Calculated properties

TaPt$_{14}$Cu intermetallic in P4/mmm, no. 123 was studied in r2SCAN, where its energy above hull (E$_{hull}$) equals 41 meV/atom, its cohesive energy E$_c$ equals 5.96 eV/atom, its density of states at the Fermi level equals 1.13 per eV per atom, its bare linear specific-heat coefficient γ$_b$ equals 42.6 mJ/(mol K²), its density equals 20.35 g/cm³ and its formation enthalpy with spin-orbit coupling equals -0.238 eV/atom. Within r2SCAN, Ba$_2$OTe in P4/nmm, no. 129 is found to have a 298.15 K entropy of 169.76 J/(mol K). Within r2SCAN, Y$_2$PdGe$_3$ (yttrium palladium germanide) in Pmm2, no. 25 is found to have an energy above hull (E$_{hull}$) of 37 meV/atom, a cohesive energy E$_c$ of 4.85 eV/atom, a density of states at the Fermi level of 0.35 per eV per atom, a bare linear specific-heat coefficient γ$_b$ of 4.92 mJ/(mol K²) and a density of 6.70 g/cm³. Within PBEsol+DMFT, a (10$\bar{1}$0)-oriented surface of VIrGa intermetallic in P$\bar{6}$2m, no. 189 (d$_{slab}$ = 12.4 Å) (remark: doubtful: the result may owe much to the strain of another method's geometry) is found to have a γ of 9.000 mJ/(mol K²). Within PET-OMAD-S (machine-learned potential), BAl2N3 in Cmc21 is found to have a lowest optical phonon frequency at Γ (imaginary shown as negative) of 268.4 cm-1, an α$_V$/3 (300 K) of 2.856 10⁻⁶/K, a Gruneisen gamma at 300 K of 0.784, a C$_p$(300 K) of 82.08 J/(mol K) and a 298.15 K entropy of 50.142 J/(mol K). FeIS$_2$ in C2/m, no. 12 ((001) plane strained biaxially by +3%) was studied in PBEsol+DMFT, where its γ equals 13.152 mJ/(mol K²). YScAg$_2$ intermetallic in P4/mmm, no. 123 was studied in r2SCAN, where its energy above hull (E$_{hull}$) equals 8 meV/atom, its cohesive energy E$_c$ equals 3.76 eV/atom, its density of states at the Fermi level equals 0.64 per eV per atom, its bare linear specific-heat coefficient γ$_b$ equals 6.08 mJ/(mol K²) and its density equals 6.65 g/cm³. amorphous Co71Hf20Zr9 was studied in r2SCAN (remark: a learned potential made the glass), where its phonon contribution to the entropy at 300 K equals 4.10 k_B per atom and its vibrational zero-point energy equals 30.8 meV/atom. Within PBEsol+DMFT, MgTaCo$_2$ intermetallic in P4/mmm, no. 123 is found to have a γ of 15.820 mJ/(mol K²). Lu$_5$FeAg$_4$ intermetallic in P4/mmm, no. 123 was studied in PBEsol+DMFT, where its γ equals 23.11 mJ/(mol K²). Ba$_3$BiO (barium bismuth oxide) in Pm$\bar{3}$m, no. 221 was studied in r2SCAN, where its lowest optical phonon frequency at Γ (imaginary shown as negative) equals 64.13 cm-1, its α$_V$/3 (300 K) equals 16.94 10⁻⁶/K, its Gruneisen gamma at 300 K equals 1.637, its C$_p$(300 K) equals 126.05 J/(mol K) and its 298.15 K entropy equals 239.20 J/(mol K). Ca$_2$AgZn intermetallic in P2$_1$/m, no. 11 was studied in r2SCAN, where its energy above hull (E$_{hull}$) equals 12 meV/atom, its cohesive energy E$_c$ equals 2.40 eV/atom, its density of states at the Fermi level equals 0.65 per eV per atom, its bare linear specific-heat coefficient γ$_b$ equals 6.16 mJ/(mol K²) and its density equals 3.96 g/cm³. Within PBEsol+DMFT, Ir2Co3PtAl2 in Pmmm is found to have a γ of 54.920 mJ/(mol K²). Within r2SCAN, NiPt$_5$ intermetallic in C2/m, no. 12 is found to have an energy above hull (E$_{hull}$) of 21 meV/atom, a cohesive energy E$_c$ of 5.56 eV/atom, a density of states at the Fermi level of 1.05 per eV per atom, a bare linear specific-heat coefficient γ$_b$ of 14.94 mJ/(mol K²), a density of 19.41 g/cm³ and a formation enthalpy with spin-orbit coupling of -0.041 eV/atom. ScCr2GeS6 in R3 was studied in r2SCAN, where its energy above hull (E$_{hull}$) equals 116 meV/atom, its cohesive energy E$_c$ equals 4.31 eV/atom, its density of states at the Fermi level equals 0.18 per eV per atom, its bare linear specific-heat coefficient γ$_b$ equals 4.2 mJ/(mol K²) and its density equals 3.71 g/cm³. Within r2SCAN+U+rVV10, MnAu2Br6 in C2/c is found to have an energy above hull (E$_{hull}$) of 132 meV/atom, a density of states at the Fermi level of 0.50 per eV per atom, a bare linear specific-heat coefficient γ$_b$ of 10.62 mJ/(mol K²), a density of 6.09 g/cm³ and a formation enthalpy with spin-orbit coupling of -0.385 eV/atom.